Ge4 Ni4 Sr3 (space group I$\bar{4}$3m, cubic) / r²SCAN / cell volume V (22 atoms): 419.8 Å³ / volume per atom: 19.08 Å³